First-principles data

In experiments on TaSe2 (2H, P63/mmc), the band gap is 0 eV (a metal, no gap). Within HSE06 hybrid DFT, TaSe2 (Pm) is found to have a theoretical band gap of 0.5 eV.

Within r2SCAN meta-GGA, CsFO3PbSi (P-6m2) is found to have a theoretical band gap of 3.8 eV.

Measurements on unstrained Rh (Fm-3m) find a band gap of 0 eV (a metal, no gap). Within HSE06 hybrid DFT, face-centered cubic Rh (under uniaxial strain of +2.4% in the [111] direction) is found to have a theoretical band gap of 0.0 eV.

Li2MgSe4Si (Pmn21) was studied in HSE06 hybrid DFT, where its theoretical band gap equals 3.5 eV.

Within r2SCAN meta-GGA, BaCuNaO2 (P2/c) is found to have a theoretical band gap of 2.6 eV.

Within r2SCAN meta-GGA, LaPd3Sb2 (C2/m) is found to have a theoretical band gap of 0.0 eV.

CaFeLaO4 (P4/nmm) was studied in HSE06 hybrid DFT, where its theoretical band gap equals 3.8 eV.

AgBi2Rb5 (R-3m) was studied in r2SCAN+rVV10, where its theoretical band gap equals 0.7 eV.

Within HSE06 hybrid DFT, BiO10TaV2 (Amm2) is found to have a theoretical band gap of 2.4 eV.

Within HSE12s, a slab cut parallel to the (010) plane of B2CaIr2 (approx. thickness 9 Å, Sr instead of the outermost Ca) is found to have a theoretical band gap of 0.0 eV.

Cd2HgS3 (I4/mmm) was studied in HSE06 hybrid DFT, where its theoretical band gap equals 0.0 eV.

LiNbOsSn (F-43m) was studied in DFT-LDA, where its theoretical band gap equals 0.3 eV.

When unstrained O2Si (quartz, P3121) is measured, the band gap is 9.0 eV (approximate). Within DD-RSH-CAM, O2Si (Ibam) (under uniaxial strain of -1.2% in the [100] direction) is found to have a theoretical band gap of 10.8 eV.

MgNiO6Si2 (C2/c) was studied in HSE06 hybrid DFT, where its theoretical band gap equals 5.9 eV.

As measured, OZn (F-43m) has a band gap of 3.27 eV (zinc blende). Within HSE06 hybrid DFT, B3 OZn is found to have a theoretical band gap of 2.4 eV.

Within r2SCAN meta-GGA, Sr3Ag2Au9 (Immm) is found to have a theoretical band gap of 0.0 eV.

A (110) slab of Br3KSr (Cmcm) (film 12.6 angstroms in thickness) was studied in HSE06 hybrid DFT, where its theoretical band gap equals 5.0 eV.

As2Au2Cs2KNa (Pm) was studied in PBE0, where its theoretical band gap equals 2.1 eV.

Within r2SCAN+SOC, Cl4InSeTa (C2) is found to have a theoretical band gap of 1.7 eV.

F8Sn2Zr (C2/m) was studied in HSE06 hybrid DFT, where its theoretical band gap equals 5.0 eV.

Within r2SCAN+U, BiCrO9Se3 (P212121) is found to have a theoretical band gap of 3.1 eV.

Within HSE06 hybrid DFT, Li6VO5Cl (F-43m) is found to have a theoretical band gap of 5.0 eV.

Within r2SCAN meta-GGA, CrMn2O6 (P-31m) is found to have a theoretical band gap of 0.0 eV.

Ag4CuIr (I422) (at the lattice parameters of Mg4IrCu) was studied in DFT (PBEsol), where its theoretical band gap equals 0.0 eV.